Simulation summary

Calculations on monoclinic GeLaTe3 [P2_1/c, No. 14] with r²SCAN+rVV10 shifted to the HSE06 gap yield a theoretical absorption onset relative to the band gap of 0.33 eV, an absorption threshold for vertical transitions at α = 10 μm⁻¹ of 2.10 eV, an α at 589 nm (direct transitions only) of 11 per μm and an ideal PCE at 0.5 μm absorber thickness (direct transitions only) of 21.0 %.